{"formula": "LaCr(AsO4)2", "sg": "P-3m1", "xc": "r2SCAN+U", "E_hull [meV atom⁻¹]": 90, "density [g/cm³]": 4.66}
{"formula": "MnPtO4", "sg": "I41md", "xc": "r2SCAN+U", "E_hull [meV atom⁻¹]": 20, "density [g/cm³]": 8.63, "DFT+SOC formation energy [eV atom⁻¹]": -1.276}
{"formula": "Mg3PN", "sg": "Pm-3m", "xc": "DFT (r2SCAN)", "E_hull [meV atom⁻¹]": 14, "cohesive energy per atom [eV atom⁻¹]": 3.54, "density [g/cm³]": 2.74}
{"formula": "Rb2Pd(IO3)6", "sg": "R-3", "xc": "DFT (r2SCAN)", "E_hull [meV atom⁻¹]": 0.0, "cohesive energy per atom [eV atom⁻¹]": 2.95, "density [g/cm³]": 5.09, "DFT+SOC formation energy [eV atom⁻¹]": -0.562}
{"formula": "KGeTaS5", "sg": "P-1", "xc": "DFT (r2SCAN)", "E_hull [meV atom⁻¹]": 0.0, "cohesive energy per atom [eV atom⁻¹]": 4.42, "density [g/cm³]": 3.71, "DFT+SOC formation energy [eV atom⁻¹]": -0.988}
{"formula": "AuRhSe2", "sg": "R-3m", "xc": "DFT (r2SCAN)", "E_hull [meV atom⁻¹]": 15, "cohesive energy per atom [eV atom⁻¹]": 3.85, "density [g/cm³]": 8.65, "DFT+SOC formation energy [eV atom⁻¹]": -0.359}
{"formula": "Li8As2Se", "sg": "Immm", "xc": "DFT (r2SCAN)", "E_hull [meV atom⁻¹]": 38, "cohesive energy per atom [eV atom⁻¹]": 2.85, "density [g/cm³]": 2.78}
{"formula": "Na3ErY2S6", "sg": "C2/m", "xc": "DFT (r2SCAN)", "remark": "4f levels left out", "E_hull [meV atom⁻¹]": 0.0, "density [g/cm³]": 3.74}